We ran r²SCAN on RhCaSi (space group #14) and found that its reflectance (λ = 450 nm) is 49 %, its reflectance (λ = 550 nm) is 45 %, its reflectance (λ = 633 nm) is 51 % and its reflectance (λ = 650 nm) is 51 %.

We ran r²SCAN on SrPdGa2Ge (space group Cmcm) and found that its reflectance (λ = 450 nm) is 50 %, its reflectance (λ = 550 nm) is 50 %, its reflectance (λ = 633 nm) is 52 % and its reflectance (λ = 650 nm) is 53 %.

We ran r²SCAN on Ru5TaSc4 (space group #123) and found that its reflectance (λ = 450 nm) is 46 %, its reflectance (λ = 550 nm) is 45 %, its reflectance (λ = 633 nm) is 50 % and its reflectance (λ = 650 nm) is 51 %.

When Al2CuIr2VTi2 (space group #115) is calculated with r²SCAN, the reflectance (λ = 450 nm) is 50 %, the reflectance (λ = 550 nm) is 49 %, the reflectance (λ = 633 nm) is 49 % and the reflectance (λ = 650 nm) is 49 %.

When NiAgSe2 (space group #194) is calculated with r²SCAN, the reflectance (λ = 450 nm) is 41 %, the reflectance (λ = 550 nm) is 41 %, the reflectance (λ = 633 nm) is 38 % and the reflectance (λ = 650 nm) is 35 %.

When Co2LaSrSi2 (space group #99) is calculated with r²SCAN, the reflectance (λ = 450 nm) is 38 %, the reflectance (λ = 550 nm) is 43 %, the reflectance (λ = 633 nm) is 52 % and the reflectance (λ = 650 nm) is 52 %.

When BaCa2Ag2 (space group P21/m) is calculated with r²SCAN, the reflectance (λ = 450 nm) is 50 %, the reflectance (λ = 550 nm) is 59 %, the reflectance (λ = 633 nm) is 65 % and the reflectance (λ = 650 nm) is 66 %.

When Be8RuMo3 (space group #156) is calculated with r²SCAN, the reflectance (λ = 450 nm) is 61 %, the reflectance (λ = 550 nm) is 56 %, the reflectance (λ = 633 nm) is 58 % and the reflectance (λ = 650 nm) is 59 %.